Computed values

r²SCAN run on In3MgSr (space group I-4m2), In–Mg antisite pair, charge: 0 finished: site-exchange energy for two neighboring atoms = 0.19 eV
r²SCAN run on double perovskite CaO6Sr2W (space group P2_1/c), Ca–Sr antisite pair, charge: 0 finished: site-exchange energy for two neighboring atoms = 1.03 eV